Compound & Symmetry & Case & Functional & Remark & Highest Γ-point phonon frequency of the simulation cell [cm^-1] \\
\hline
orthorhombic ZrCrV4C2 & Amm2, orthorhombic & superlattice, 1/1 stacking & SevenNet-0 (machine-learned potential) & doubtful: it relaxed to a cell whose proportions differ from the given one's by over 8% & 560.2 \\
tetragonal Cu4Sn & I4/m, tetragonal & - & MACE-MPA-0 (machine-learned potential) & - & 196.0 \\
tetragonal ZrRuCo2C & P4/mmm, tetragonal & - & DFT (r2SCAN) & - & 775.6 \\
orthorhombic SrCl2 & Pnma, orthorhombic & - & PET-OMAD-S+D3(BJ) (machine-learned potential) & - & 222.2 \\
monoclinic MoWNi8 & P2/m, monoclinic & - & EAM (force field) & - & 294.8 \\
Ag2GaBSe4 & I-4 & - & DFT (PBEsol) & - & 541.9 \\
cubic Ir3PtSn8 & Pm-3m, cubic & - & hybrid DFT (HSE06) & - & 182.3 \\